[DFT-r2SCAN] tetragonal CdPa2PuO8 (space group #119): nearest-neighbour bond length d(Pa–O) = 2.29 Å, nearest-neighbour bond length d(Pu–O) = 2.33 Å, nearest-neighbour bond length d(Cd–O) = 2.40 Å
[DFT-r2SCAN] orthorhombic La2Ir5Si4 (space group #69): nearest-neighbour bond length d(Ir–Si) = 2.38 Å, nearest-neighbour bond length d(La–Si) = 3.24 Å
[DFT-r2SCAN] cubic MgCr2Se4 (space group #227): nearest-neighbour bond length d(Cr–Se) = 2.55 Å, nearest-neighbour bond length d(Mg–Se) = 2.55 Å
[r2SCAN+U] monoclinic CoFeCm2O6 (space group #14): nearest-neighbour bond length d(Co–O) = 1.94 Å, nearest-neighbour bond length d(Fe–O) = 2.00 Å, shortest Cm–O bond length = 2.33 Å
[r2SCAN+U] trigonal KScPuBr6 (space group #163): nearest-neighbour bond length d(Sc–Br) = 2.69 Å, nearest-neighbour bond length d(Pu–Br) = 2.98 Å, nearest-neighbour bond length d(K–Br) = 3.29 Å
[DFT-r2SCAN] hexagonal Nb2CoGa3 (space group #194): nearest-neighbour bond length d(Co–Ga) = 2.46 Å, Nb–Nb nearest-neighbor distance = 2.88 Å
[DFT-r2SCAN] orthorhombic CoNiIr (space group #63): nearest-neighbour bond length d(Co–Ni) = 2.55 Å, nearest-neighbour bond length d(Ni–Ir) = 2.55 Å
[r2SCAN+rVV10] C11H7O3Re (space group P-1): nearest-neighbour bond length d(H–C) = 1.08 Å, nearest-neighbour bond length d(C–O) = 1.16 Å, C–C nearest-neighbor distance = 1.35 Å, nearest-neighbour bond length d(Re–C) = 1.90 Å
[DFT-r2SCAN] hexagonal Nb2PtAl3 (space group #194): nearest-neighbour bond length d(Pt–Al) = 2.52 Å, Nb–Nb nearest-neighbor distance = 2.83 Å
[r2SCAN+U+rVV10] cubic Rb2PbMnCl6 (space group #225): nearest-neighbour bond length d(Mn–Cl) = 2.50 Å, nearest-neighbour bond length d(Pb–Cl) = 2.81 Å, nearest-neighbour bond length d(Rb–Cl) = 3.76 Å
[r2SCAN+rVV10] FrCuThS3 (space group Cmcm): nearest-neighbour bond length d(Cu–S) = 2.32 Å, nearest-neighbour bond length d(Th–S) = 2.76 Å, nearest-neighbour bond length d(Fr–S) = 3.57 Å
[r2SCAN+rVV10] monoclinic Y4Te5Se (space group #12): nearest-neighbour bond length d(Y–Te) = 2.94 Å, nearest-neighbour bond length d(Y–Se) = 3.03 Å
[r2SCAN+rVV10] triclinic Sb8Se3S9 (space group #2): nearest-neighbour bond length d(Sb–S) = 2.46 Å, nearest-neighbour bond length d(Sb–Se) = 2.60 Å
[DFT-r2SCAN] rhombohedral Ag6ZrF12 (space group #148): nearest-neighbour bond length d(Zr–F) = 2.02 Å, nearest-neighbour bond length d(Ag–F) = 2.20 Å
[DFT-r2SCAN] CsIF6 (space group R-3): nearest-neighbour bond length d(I–F) = 2.00 Å, nearest-neighbour bond length d(Cs–F) = 3.12 Å
[DFT-r2SCAN] Ba2Ag6InAl (space group C2/m): nearest-neighbour bond length d(Ag–Al) = 2.59 Å, nearest-neighbour bond length d(Ag–In) = 2.77 Å, nearest-neighbour bond length d(Ba–Ag) = 3.48 Å